Q: What does r2SCAN+rVV10 give for O6Rb2SiTe [P-31c, #163]?
A: The modulus of elasticity in shear is 49 GPa and the Young's modulus E is 122 GPa.

Q: What does phonons alone in r2SCAN, at 300 K give for Br3GaLa3 [Pm-3m, #221]?
A: The electron mean free path λ at room temperature (r2SCAN) is 13.9 nm.

Task: estimate the r²SCAN result for orthorhombic CuSe2.
Answer: magnetic moment 0.00 Bohr magnetons per atom

Q: What does r²SCAN give for Nd3GaO6 [Cmc21]?
A: The static εr is 14.3.